Computed values

magnesium aluminum selenide MgAl2Se4 (R-3m) by r2SCAN+rVV10 => total spin moment 0.00 μB per formula unit
rubidium cadmium nickel fluoride Rb3CdNi2F9 (P4/mmm) by PBE+U => total spin moment 0.00 μB/formula unit
NpOF2 (P6_3/mmc) by r2SCAN+rVV10 => magnetic moment per formula unit 0.00 μB
Fe2MnGeN (I4/mcm) by DFT-HSE06 (remark: not the ground state) => total magnetic moment 7.96 μB/formula unit
lanthanum ruthenium germanide LaRuGe3 (I4mm) by DFT-PBE => total spin moment 0.00 μB/formula unit
PdCuBe2 intermetallic (Fm-3m) by DFT-PBE => total magnetic moment per formula unit 0.00 μB
Bi2O2Te (bismuth oxytelluride) (I4/mmm) by DFT-r2SCAN => total magnetic moment 0.00 μB per formula unit
AgBTe2 (I-42d) by DFT-r2SCAN => net moment 0.00 μB/formula unit
titanium tin oxide TiSn2O4 (P4_2/mbc) by r2SCAN+rVV10 => magnetic moment 0.00 μB/formula unit
calcium aluminum germanide Ca3Al2Ge2 (Immm) by DFT-r2SCAN => net magnetic moment 0.00 μB per formula unit
cesium scandium manganese iodide CsScMnI6 (P312) by WC (remark: another spin order may be lower) => total magnetic moment 5.00 μB/formula unit
barium indium oxide Ba2InO (Cmcm) by r2SCAN+rVV10 => net magnetic moment 0.00 μB per formula unit